First-principles data

Compound	Space group	Method	Remark	Result
ordered AlAs₀.₅Sb₀.₅	#160	r2SCAN	-	unit cell volume (hexagonal axes, 12 atoms) 313.4 Å³; volume per atom 26.12 Å³
Ni3Sn	Fm-3m	PBE	-	unit cell volume 209.2 Å³; number of formula units Z 4
MnCrLaC₂	#119	r2SCAN	-	unit cell volume (10 atoms) 131.5 Å³; volume per atom 13.15 Å³
cubic Heusler InPt₂Lu	-	r2SCAN	-	unit cell volume (16 atoms) 297.4 Å³; volume per atom 18.59 Å³
KTiO(AsO4)	Pna21	r2SCAN	-	unit cell volume 933.1 Å³; number of formula units Z 8
PbSn₃Ru₂	#42	HSE12	-	unit cell volume 471.0 Å³; number of formula units Z 4
Ca3Fe2O6	R-3c	r2SCAN	-	unit cell volume (hexagonal axes, 66 atoms) 748.8 Å³
Sn8Bi2AsP3	Pm	MACE-MPA-0 (machine-learned potential)	doubtful: it relaxed to a cell whose proportions differ from the given one's by over 8%	unit cell volume 370.4 Å³; number of formula units Z 1; volume per atom 26.46 Å³
InGdI₆	#5	r²SCAN+rVV10	-	unit cell volume (Z = 2) 660.5 Å³
YGaInN3	Cm	PBEsol	-	unit cell volume (Z = 4) 351.3 Å³
Cd₃S₂Se	#119	PBEsol+D3	-	unit cell volume (Z = 2) 297.8 Å³; volume per atom 24.82 Å³
AlRu₂Mo	#225	PET-MAD-S 1.6 (machine-learned potential)	-	unit cell volume 226.7 Å³; number of formula units Z 4
ScCl₃	#193	r2SCAN	-	unit cell volume (8 atoms) 233.7 Å³
Au₃Mn	#221	revTPSS	not the ground state	unit cell volume 66.42 Å³; number of atoms in the cell 4
Ba3SrGe2Te8	Pm	PBEsol	-	unit cell volume 502.2 Å³; number of formula units Z 1; volume per atom 35.87 Å³
Pb₆S₃Se₂Te	#123	PET-MAD-S 1.6 (machine-learned potential)	-	unit cell volume (Z = 1) 350.3 Å³